DFT results

According to DFT (r2SCAN), the In_{Pd} defect in Ba1 Ga6 Pd1 (P4/mmm) (1/4 substitution) has a ΔE_sub of 1.5 eV.
At the r2SCAN+rVV10 with HSE06 band edges level, PtSi(100) (Pnma)/ZrO2(001) (P4_2/nmc) (remark: this method failed a lab check: a barrier's change between two metals on one substrate) shows a Schottky barrier Φn of 1.16 eV and a Schottky barrier Φp of 4.53 eV.
At the rev-vdW-DF2 level, Ga2 S1 Sb2 Se5 (P-3m1) (-0.5% uniaxial deformation along [11-20]) shows a density of states N(E) averaged over approximately EF ± 0.2 eV of 0.178 states/eV per atom, a strain energy per atom of 0.145 meV/atom and a uniaxial stress (tension positive) of -0.378 GPa.
According to DFT (r2SCAN), Ga1 Na1 Se4 Zn2 (I-42m) has a lattice contribution to the thermal conductivity along a at 300 K (Boltzmann transport, r2SCAN functional) of 3.47 W/m-K, a b-axis lattice thermal conductivity at 300 K from the Boltzmann transport equation with r2SCAN of 3.47 W/m-K, a c-axis κ_lat at 300 K from first-principles Boltzmann transport (r²SCAN) of 3.13 W/m-K, a MFP below which phonons contribute 50% of κ_lat at 300 K (r²SCAN, BTE) of 29.6 nm, a mean κ_lat at 300 K with no phonon–isotope scattering (r2SCAN phonon BTE) of 3.41 W/m-K and a fractional four-phonon contribution to the inverse lifetime of heat-carrying phonons at 300 K from Boltzmann transport theory at the r2SCAN level of 14.8 %.
At the DFT (r2SCAN) level, Dy1 Ge2 Rh1 (Immm) shows a CIE 1976 lightness of 74, a CIELAB a* of 0.00, a yellowness (b*) of 0.00 and a C* (CIELAB color) of 0.00.
At the r2SCAN+U+rVV10 level, C20H28CoNa2O26 (P-1) shows a C11 of 20.4 GPa, a C12 of 14.1 GPa, a C13 of 10.5 GPa, a C22 of 43.5 GPa, a C23 of 23.5 GPa and a C33 of 101 GPa.
According to r2SCAN+rVV10, C9H12BIO5 (P-1) has a C24 of 1.6 GPa, a C25 of -4.4 GPa, a C26 of -7.2 GPa, a C34 of 7.0 GPa, a C35 of -0.3 GPa and a C36 of -0.9 GPa.
At the r2SCAN+rVV10 level, Ho2Te5O13 (P-1) shows a monolayer thickness excluding van der Waals radii of 10.75 Å, a stacking period per layer in the parent crystal of 10.44 Å and a shortest interlayer contact distance d_min of 2.72 Å.
At the PET-MAD-S 1.6 (machine-learned potential) level, Rh7 Ta1 (Fm-3m) shows a frequency of the lowest Γ-point optical mode (negative values denote imaginary frequencies) of 90.30 1/cm.
According to DFT (r2SCAN), P4 Ti1 W3 (Pm) has a DOS at the Fermi level of 0.51 per eV per atom.
According to DFT (r2SCAN), Co2 Y2 Zr1 (Immm) has a DOS at the Fermi level of 0.84 per eV per atom.
According to r2SCAN+rVV10, Cs3 Np1 S6 Y2 (C2/m) has a mean Bader basin volume V_Bader of Cs of 35.4 Å^3, a mean Bader basin volume V_Bader of Y of 14.8 Å^3, a mean Bader basin volume V_Bader of Np of 21.3 Å^3 and a mean Bader basin volume V_Bader of S of 32.3 Å^3.